DFT results

We ran DFT (PBEsol) on orthorhombic BaMnNiAs₂ (F222, no. 22) and found that its cell volume is 398.2 Å³ and its number of atoms in the cell is 20.

We ran r2SCAN+rVV10 on cubic ZnInF₃ (Pm3̄m, no. 221) and found that its cell volume (Z = 1) is 68.70 Å³.